In2Ga3NAs4 in R3m; PBE; volume of the conventional unit cell (hexagonal axes): 704.1 Å³; number of formula units Z: 3